We ran r2SCAN meta-GGA on Sc₂NiCu in No. 225 and found that its states at the Fermi level is 0.69 per eV per atom.

We ran r2SCAN meta-GGA on Mg₂HfPd₉ in No. 123 and found that its states at the Fermi level is 0.82 per eV per atom.

We ran r2SCAN meta-GGA on Hf5Mn4Ir in P4/mmm and found that its states at the Fermi level is 0.71 per eV per atom.

We ran r2SCAN meta-GGA on SrPb₂PtO₆ in No. 14 and found that its states at the Fermi level is 0.20 per eV per atom.